Calculated properties

Na2CoS2 in Ibam, #72
functional: PBEsol+DMFT at 600 K, paramagnetic
largest instantaneous local magnetic moment along one axis from DMFT: 2.79 μ_B
maximum persistent local magnetic moment along one axis in the paramagnetic state (DMFT): 2.7 μ_B
E_g (DMFT, paramagnetic): 1.9 eV

WC-type HfS
functional: r²SCAN
volume per atom: 17 Å³/atom

rocksalt CaS in Fm-3m, #225, +2.4% biaxial strain in the (001) plane
functional: MACE-MPA-0 (machine-learned potential)
E_strained − E_unstrained: 10.55 meV per atom
direction-averaged in-plane stress σ_ip (positive for tension): 2.838 GPa

TbPd2AsP in I4mm, #107
functional: a learned potential, quasi-harmonic to first order, on a structure that the potential relaxed and DFT didn't
average linear thermal expansion coefficient at 300 K (machine-learning potential): 15.3 ppm/K
average Grüneisen parameter at 300 K from a machine-learning potential: 2.64
thermal pressure coefficient at 300 K from a machine-learning potential: 6.03 MPa/K
lattice thermal expansion coefficient (1/a)(da/dT) at 300 K with an ML potential: 8.4 ppm/K
b-axis CTE at 300 K (ML potential): 8.4 ppm/K
axial thermal expansivity (1/c)(dc/dT) at 300 K from an ML potential: 28.9 ppm/K